First-principles data

Compound & Symmetry & Method & Remark & Result \\
\hline
Ag4NiSc5 & P4/mmm, no. 123 & MS1 & - & conventional cell volume 191.2 Å³; number of atoms in the cell 10 \\
ordered Nb2Te0.5S0.5 & Imma, no. 74 & rVV10 & - & conventional cell volume (24 atoms) 509.2 Å³; volume per atom 21.22 Å³ \\
B2 FeRh & Pm-3m, no. 221 & DFT (PBEsol) & - & conventional cell volume (2 atoms) 26.06 Å³ \\
Ga2InP3 & I-4m2, no. 119 & HSE06 hybrid DFT & - & conventional cell volume (12 atoms) 264.3 Å³; volume per atom 22.03 Å³ \\
beta-Ni2P2O7 & - & PET-OMat-S (machine-learned potential) & - & conventional cell volume (Z = 2) 237.8 Å³ \\
Ir2In5 & C2/c & DFT (PBEsol) & - & conventional cell volume (Z = 4) 566.9 Å³ \\
ZnLiNaSe2 & P3m1, no. 156 & AM05 & - & conventional cell volume 105.1 Å³; number of atoms in the cell 5; volume per atom 21.03 Å³ \\
Pt3Ta & Pmmn, no. 59 & PET-OMAD-S (machine-learned potential) & - & conventional cell volume 122.8 Å³; number of formula units Z 2; volume per atom 15.35 Å³ \\
NiPt5 & Pm, no. 6 & r2SCAN meta-GGA & doubtful & conventional cell volume 89.75 Å³; number of formula units Z 1; volume per atom 14.96 Å³ \\
Mn7Rh3 & I41md & r2SCAN meta-GGA & - & conventional cell volume (40 atoms) 559.6 Å³; volume per atom 13.99 Å³ \\
SnHgK2Te4 & I-42m, no. 121 & r²SCAN+rVV10 & - & conventional cell volume 540.0 Å³; number of formula units Z 2 \\
NbBiSr2O6 & P4/mmm, no. 123 & MACE-MPA-0 (machine-learned potential) & - & conventional cell volume 159.0 Å³; number of atoms in the cell 10 \\